Sc3Cu2Ga3 (Cmcm) by r²SCAN → V<sub>zz</sub>(Cu) 2.87 ×10²¹ V/m², copper electric field gradient (EFG) asymmetry parameter 0.10, unsigned quadrupole coupling constant (QCC) of Cu 15.2 MHz, Cu NQR frequency ν<sub>NQR</sub> (highest line) 7.63 MHz
NaMg<sub>2</sub>NpO<sub>6</sub> (R3, rhombohedral) by r²SCAN → V<sub>zz</sub>(Na) 0.67 ×10²¹ V/m², sodium electric field gradient (EFG) asymmetry parameter 0.00, unsigned quadrupole coupling constant (QCC) of Na 1.70 MHz, Na NQR frequency ν<sub>NQR</sub> (highest line) 0.848 MHz, V<sub>zz</sub>(Np) 14.2 ×10²¹ V/m², neptunium electric field gradient (EFG) asymmetry parameter 0.00